Computed values

Crystal & Symmetry & Case & Theory & Remark & Result \\
\hline
TiZnN$_2$ & I$\bar{4}$2d & - & r2SCAN meta-GGA & signs depend on the cell's orientation & second-order nonlinear coefficient d$_{14}$ 46.4 pm/V \\
(Lu$_{0.1}$In$_{0.9}$)$_2$Si$_2$O$_7$ & C2/m & random solid solution & r2SCAN meta-GGA & - & formation energy from the elements -2.6 eV atom⁻¹ \\
LN-type SnZnO$_3$ & - & Al$_{Sn}$ & r2SCAN with HSE06 band edges & - & number of unpaired electrons (q = +1) 0.00; number of unpaired electrons (q = 0) 1; number of unpaired electrons (q = -1) 0.00 \\
MoCr$_3$Nb$_2$ & R$\bar{3}$m & +1% biaxial strain in (0001), no Poisson relaxation & PET-OMat-S (machine-learned potential) & - & lowest optical phonon frequency at Γ (imaginary shown as negative) 149.2 cm⁻¹ \\
orthorhombic FeSi$_2$ & - & Zn$_{Si}$ (site 1 of 2), 1-in-16 replacement & r2SCAN meta-GGA & - & a-axis lattice constant 9.852 Å; b lattice parameter 7.755 Å; lattice parameter c 7.799 Å; average distance from the dopant site to its 9 nearest neighbors 2.478 Å; change in cell volume per atom 1.595 % \\
W$_2$Mg$_2$Li$_2$O$_9$ & P$\bar{3}$c1 & - & r2SCAN meta-GGA & - & G 49 GPa; Young's modulus E 126 GPa \\
tetragonal CdZnTe$_2$(100) [zincblende (110)] deposited on tetragonal ZrO$_2$(100) & - & - & r2SCAN+rVV10 with HSE06 band edges & - & barrier height for holes going from CdZnTe$_2$ to ZrO$_2$ 3.54 eV; barrier height for electrons going from ZrO$_2$ to CdZnTe$_2$ -0.62 eV \\
BaB$_4$Se$_7$ & Pmn2$_1$ & for T = 600 K & r2SCAN meta-GGA & - & wavenumber below which vibrational modes carry 50% of the heat current 46 cm⁻¹; wavenumber below which vibrational modes carry 90% of the heat current 189 cm⁻¹ \\
In$_3$FeSc$_{12}$ & Cmmm & - & r2SCAN meta-GGA & - & average atomic basin volume of scandium from Bader analysis 16.1 Å^3; average atomic basin volume of iron from Bader analysis 35.5 Å^3; average atomic basin volume of indium from Bader analysis 40.3 Å^3 \\
AuCu$_2$Mg$_8$ & C2/m & - & r2SCAN meta-GGA & - & Bader partial charge averaged over Mg sites 1.40 e; Bader partial charge averaged over Cu sites -3.71 e; Bader partial charge averaged over Au sites -3.78 e \\
MoN$_2$F$_5$ & Immm & - & r2SCAN+U+rVV10 & - & mean atomic volume 16 Å^3/atom \\
Al$_2$SrGe$_2$ & P6$_3$/mmc & - & r2SCAN meta-GGA & - & formation energy from the elements -0.5 eV atom⁻¹ \\
Y6Te3SeS2 & C2/m & - & r2SCAN+rVV10 & - & 4d-projected local density of states at the Fermi level per eV per yttrium atom 0.52; 5s-projected local density of states at the Fermi level per eV per tellurium atom 0.005; 5p-projected local density of states at the Fermi level per eV per tellurium atom 0.054; 4p-projected local density of states at the Fermi level per eV per selenium atom 0.035; 3p-projected local density of states at the Fermi level per eV per sulfur atom 0.023 \\
CrIn$_2$BiS$_6$ & P2$_1$/m & - & r2SCAN+rVV10 & - & size of the Cr NMR quadrupolar coupling C$_Q$ 17.9 MHz; highest NQR transition frequency for Cr 8.96 MHz \\
Mn$_4$MoSiC & Cmc2$_1$ & - & r2SCAN meta-GGA & - & magnetic moment per atom 0.3 Bohr magnetons per atom \\
Bi$_8$Ga$_3$In$_5$ & C2/m & - & DFT-LDA & - & N(E) within ~0.4 eV of E$_F$ 0.566 states/eV per atom \\
ZnRu$_6$Ta$_5$ & Cmmm & - & r2SCAN meta-GGA & - & real part ε$_1$ of the complex permittivity for 633 nm light 13; Im(ε) at 633 nm 22 \\
BaZnPF & P4/nmm & Al on Zn's site, in the growth that favours it most & r2SCAN with HSE06 band edges & further charges may be stable & energy of defect formation with the Fermi level at the gap centre -0.38 eV \\
Ni2CrO2(BO3) & Pbam & - & r2SCAN+U & - & NN B–O separation 1.37 Å; NN Cr–O separation 1.96 Å; NN Ni–O separation 1.96 Å \\
ZnCdK$_4$Ge$_2$ & C2/m & - & r2SCAN meta-GGA & - & Ge 4s orbital occupancy per atom 1.7; barycentre of the filled part of the Ge 4s band referenced to the valence band edge E$_v$ -7.51 eV; Ge 4p orbital occupancy per atom 4.0; barycentre of the filled part of the Ge 4p band referenced to the valence band edge E$_v$ -1.28 eV \\
AlInScY & P4mm & - & DFT (PBEsol) & - & lowest optical phonon frequency at Γ (imaginary shown as negative) 115.9 cm⁻¹ \\
NiRhMg$_4$ & I422 & Ni$_{Mg}^{0}$, supercell of 24 atoms & r2SCAN meta-GGA & - & N(E) within ~0.4 eV of E$_F$ 0.537 states/eV per atom \\
Hg2CdZnS4 & I-42m & Li on Zn's site, in the growth that favours it most & r2SCAN with HSE06 band edges & - & defect formation energy of the +1 charge state for E$_F$ at the valence band edge 0.47 eV; defect formation energy of the -1 charge state for E$_F$ at the valence band edge 1.10 eV \\
Al$_2$Cu$_3$NiZr$_2$ & P3m1 & - & r2SCAN meta-GGA & - & ε$_2$^inter(0.5 eV) 46; ε$_2$^inter(0.75 eV) 38; ε$_2$^inter(1 eV) 24; ε$_2$^inter(1.25 eV) 19; ε$_2$^inter(1.5 eV) 15; ε$_2$^inter(2 eV) 19 \\